Computed values

compound & space group & method & unscreened plasma frequency [eV] & root-mean-square Fermi velocity [×10⁵ m/s] & bulk resistivity × electron mean free path [×10⁻¹⁶ Ω m²] & lowest Drude plasma frequency [eV] & maximum plasma energy ħω_p [eV] & ρλ product along the best axis [×10⁻¹⁶ Ω m²] \\
\hline
InGa$_2$Sn$_2$ & P4/mbm & r2SCAN & 8.09 & 10.9 & 8.78 & 7.03 & 9.87 & 6.37 \\
CaY$_3$Mg$_2$ & P4/mmm & r2SCAN & 1.98 & 2.09 & 28.9 & 1.78 & 2.08 & 26.7 \\